Simulation summary

cobalt (P6/mmm, hexagonal) by DFT (r2SCAN) -> interband contribution to ε_2 at 3 eV 16, interband contribution to ε_2 at 5 eV 3.9
Cu6 F11 O1 (P1, triclinic) by DFT (r2SCAN) -> stiffness coefficient c11 137 GPa, stiffness coefficient c12 84.5 GPa, stiffness coefficient c13 82.3 GPa, stiffness coefficient c22 189 GPa, stiffness coefficient c23 29.6 GPa, stiffness coefficient c33 209 GPa
Al6 Ir1 Ni3 Pt2 (P4mm, tetragonal), neutral vacant nickel site (next to 8 Al, 1 Ir and 5 Ni), 48-atom supercell by DFT (PBEsol) (remark: doubtful: a reported test of magnetic order or of stability may not show what is said of it) -> density of states within about 0.4 eV of the Fermi energy 0.366 states/eV per atom
Al6 Au1 Gd2 Si4 (R3̄m, rhombohedral) by DFT (r2SCAN) -> modulus of rigidity 50.8 GPa, Young's modulus of elasticity 128 GPa, Poisson's ratio (μ) 0.26, mass per unit volume 5.07 g/cm3, hydrostatic bulk modulus 88.4 GPa, universal anisotropy 0.32